With r2SCAN meta-GGA, we obtain for Ca<sub>2</sub>Pt<sub>2</sub>AlSn<sub>3</sub> (#8) a C11 of 95.9 GPa, a C12 of 44.1 GPa, a C13 of 30.8 GPa, a C22 of 154 GPa, a C23 of 87.2 GPa and a C33 of 112 GPa. With r2SCAN meta-GGA, we obtain for CaAg<sub>3</sub>Al<sub>2</sub> (#191) a ⟨V<sub>Bader</sub>⟩(Ca) of 15.1 Å^3, a ⟨V<sub>Bader</sub>⟩(Ag) of 25.3 Å^3 and a ⟨V<sub>Bader</sub>⟩(Al) of 13.5 Å^3. With r2SCAN meta-GGA, we obtain for Bi<sub>2</sub>PdZrO<sub>6</sub> (#5) a 4d orbital population per Zr atom (occupied states) of 1.7, a VBM-referenced center of mass of the occupied Zr 4d partial DOS of -4.16 eV, a 2p orbital population per O atom (occupied states) of 5.0 and a VBM-referenced center of mass of the occupied O 2p partial DOS of -3.36 eV. With r2SCAN meta-GGA, we obtain for the (111) facet of Y<sub>2</sub>B<sub>5</sub> (#14) (top layer 2 B, then 3 Y) an outward relaxation of surface B atoms relative to the slab center of -0.14 Å. With r2SCAN+rVV10, we obtain for BSF (#11) a m<sub>h</sub>* (∥ b) of 0.19 m₀, an effective hole mass along a direction 5° from the a axis of 7.5 m₀ and a hole effective mass at 5° from the c* axis of 15 m₀. With r2SCAN meta-GGA, we obtain for CaRh<sub>3</sub>ZnSi (#187) a width of the hyperbolic region of 0.00 eV and an interband ε<sub>2</sub> averaged over 800–2500 nm of 38. Calculations on IAtCl<sub>2</sub> (#2) with rVV10 yield a lowest optical phonon frequency at Γ (imaginary shown as negative) of 34.27 cm⁻¹. Calculations on GeSi<sub>5</sub> (#164) (under uniaxial strain of -2% in the [0001] direction) with DFT (PBEsol) yield an average volume per atom of 20.3 Å³ per atom. With r2SCAN+rVV10, we obtain for Ra2GaPS5 (No. 62) (nonmagnetic calculation) a rigidity modulus of 15.3 GPa and a Young's modulus of 39.1 GPa. With r2SCAN+rVV10, we obtain for Rb<sub>2</sub>KBiBr<sub>6</sub> (#14) a magnitude of the K quadrupole coupling constant of 0.903 MHz, a frequency of the uppermost K NQR line of 0.456 MHz, an electric field gradient V<sub>zz</sub> at Bi of 3.23 ×10²¹ V/m², an asymmetry parameter η of the Bi EFG tensor of 0.47, a magnitude of the Bi quadrupole coupling constant of 33.0 MHz and a frequency of the uppermost Bi NQR line of 5.40 MHz. With r2SCAN+SOC, we obtain for conduction electrons in Fe<sub>3</sub>Al<sub>2</sub>Si<sub>3</sub> (#2) (remark: The undoped crystal's own electrons and holes change the coefficient by 10 μV/K or more up to 10¹⁸ per cm³ at 300 K, up to 10²⁰ at 600 K and up to 10²¹ at 900 K, and the second set's often at heavier doping and lower temperature too. Those values, of which some even have their sign reversed, hang on the gap, and on giving electrons and holes the same relaxation time. HSE06 gives these bands a gap of 1.00 eV) a largest ratio of power factor to scattering time at room temperature of 17 ×10¹⁰ W/(m K² s), a largest ratio of power factor to scattering time at 600 K of 24 ×10¹⁰ W/(m K² s) and a largest ratio of power factor to scattering time at 900 K of 26 ×10¹⁰ W/(m K² s). With HSE06 hybrid DFT, we obtain for cobalt replacing silicon (Co<sub>Si</sub>) in melt-quenched amorphous Si<sub>2</sub>N<sub>2</sub>O (remark: this method missed its lab check in oxides; a learned potential made the glass; only 3 of 6 sites gave a value) a σ[ε<sub>vert</sub>(-1→0) − E<sub>VBM</sub>] over sites of 0.37 eV. Calculations on ZrCuSiAs-type LaMnAsO (T/K = 300) with r2SCAN meta-GGA yield a lattice thermal conductivity along the a axis of 13 W/(m K), a lattice thermal conductivity along the b axis of 13 W/(m K) and a κ<sub>L</sub> along c of 5.3 W/(m K). With r2SCAN meta-GGA, we obtain for N8 Na4 U3 Zn1 (R-3m) a B<sub>0</sub> of 101 GPa. Calculations on Y2Au4Ga3Ge (P-4m2) with r2SCAN meta-GGA yield an abs. cross section per particle volume (small sphere in water, 400–700 nm) of 20 μm²/μm³ and an abs. cross section per particle volume (small sphere in water, 700–1350 nm) of 5.8 μm²/μm³. Calculations on MoPt2-type WPt<sub>2</sub> (uniaxial ε_[100] = -2.25%, ε<sub>⊥</sub> = 0) with r2SCAN meta-GGA yield a near-Fermi-level density of states (DOS, window half-width ≈ 0.2 eV) of 0.518 states/eV per atom, a ⟨v<sub>F</sub>⟩ of 6.093 10⁵ m/s, an E<sub>strained</sub> − E<sub>unstrained</sub> of 13.53 meV atom⁻¹ and an applied uniaxial stress (σ > 0 for tension) of -13.48 GPa. With HSE06 with r2SCAN's spin-orbit shift, we obtain for the 2D heterostructure W<sub>0.5</sub>Mo<sub>0.5</sub>Te<sub>2</sub>/WS<sub>2</sub> a theoretical band gap of WS<sub>2</sub> of 2.044 eV and a theoretical band gap of W0.5Mo0.5Te2 of 1.286 eV. With TM, we obtain for lanthanum replacing barium (La<sub>Ba</sub>) in LiBaP (#187) (on 1 of 8 sublattice sites) (remark: doubtful: the moment doesn't fit the electron count, so bands are partly filled on this k-mesh) a theoretical widest gap in the density of states around E<sub>F</sub> of 0.556 eV and a theoretical E<sub>LUMO</sub> − E<sub>HOMO</sub> of 0.000 eV. Calculations on Y<sub>3</sub>C (#71) with r2SCAN+rVV10 yield a highest spin moment in any atom-centred sphere of 0.21 Bohr magnetons. With r2SCAN meta-GGA, we obtain for SrFeGe<sub>3</sub> (#107) an average volume per atom of 19.9 Å³ per atom. With r2SCAN+U+rVV10, we obtain for TlMnH2Cl8 (C2/m) a m*<sub>DOS</sub> (electrons) of 18 m₀, an effective conduction band density of states (300 K) of 2e+21 cm^-3, an energy difference from the first conduction band to the next with the same spin of 0.76 eV, a hole DOS mass m<sub>dh</sub> of 18 m₀, a valence-band effective DOS at room temperature of 1.9e+21 cm^-3 and an energy offset ΔE to the next same-spin valence band of 0.21 eV. With r2SCAN meta-GGA, we obtain for VCo2Ni (R-3m) an electric field gradient V<sub>zz</sub> at Co of 1.61 ×10²¹ V/m², an asymmetry parameter η of the Co EFG tensor of 0.96, a magnitude of the Co quadrupole coupling constant of 16.3 MHz, a frequency of the uppermost Co NQR line of 3.15 MHz, an electric field gradient V<sub>zz</sub> at Ni of -1.88 ×10²¹ V/m² and an asymmetry parameter η of the Ni EFG tensor of 0.12. With r2SCAN+rVV10, we obtain for cubic LaCd (110)/monoclinic NbAs<sub>2</sub> (001) an ideal work of separation of 2.91 J/m2, a shortest nearest-neighbor distance across the interface of 2.79 Å and a contact potential difference V<sub>CPD</sub> of -1.81 eV. With r2SCAN+SOC, we obtain for F6 K2 Na1 Rh1 (Fm-3m) an energy separation between the VBM and the split-off band of 0.24 eV, a SOC-induced valence-band spin splitting of 0.00 meV, a valence-band spin-splitting coefficient α of 0.00 eV Å, a conduction-band spin splitting of 0.00 meV and a spin-splitting parameter α of the conduction band of 0.00 eV Å. With r2SCAN meta-GGA, we obtain for Ba<sub>6</sub>IrAgAu<sub>2</sub> (#146) a partial DOS of Ba 5d states at E<sub>F</sub> per eV and Ba atom of 0.54, a partial DOS of Ir 5d states at E<sub>F</sub> per eV and Ir atom of 0.12, a partial DOS of Ag 4d states at E<sub>F</sub> per eV and Ag atom of 0.012 and a partial DOS of Au 5d states at E<sub>F</sub> per eV and Au atom of 0.017. With r2SCAN meta-GGA, we obtain for the (110) facet of CoB (#62) (5.2 Å thin film) a work function of 5.16 eV. With r2SCAN+rVV10, we obtain for K2UNpS6 (P21/c) a saturation magnetic polarisation J<sub>s</sub> of 0.13 T. Calculations on a (11-20) slab of HgZn<sub>2</sub>S<sub>3</sub> (film thickness ~8 Å, plane indexed on the ordered lattice) with HSE06 hybrid DFT yield a theoretical direct band gap of 2.694 eV. Calculations on C<sub>8</sub>H<sub>18</sub>Cl<sub>2</sub>Cu<sub>2</sub>S<sub>2</sub> (#14) with r2SCAN+rVV10 yield a magnitude of the S quadrupole coupling constant of 27.8 MHz, a frequency of the uppermost S NQR line of 15.1 MHz, an electric field gradient V<sub>zz</sub> at Cl of -6.10 ×10²¹ V/m², an asymmetry parameter η of the Cl EFG tensor of 0.73, a magnitude of the Cl quadrupole coupling constant of 12.0 MHz and a frequency of the uppermost Cl NQR line of 6.53 MHz. Calculations on Ga4Cr2O9 (P-3c1) with r2SCAN+U yield an energy offset ΔE to the next same-spin valence band of 0.00 eV. Calculations on NbSn3S5Se3 (Cm) with DFT (PBEsol) yield a near-Fermi-level density of states (DOS, window half-width ≈ 0.4 eV) of 0.301 states/eV per atom. Calculations on La<sub>7</sub>BiNi<sub>8</sub>O<sub>16</sub>(O<sub>2</sub>)<sub>8</sub> (#1) with r2SCAN+U yield a net magnetization of 0.00 μ_B/atom.